Simulation summary

[r²SCAN] tetragonal CuYbSb2 [#129]: bulk modulus = 60 GPa
[TASK] YGaB2O6 [R-3]: hole mass (harmonic mean over directions) = 2.171 m_e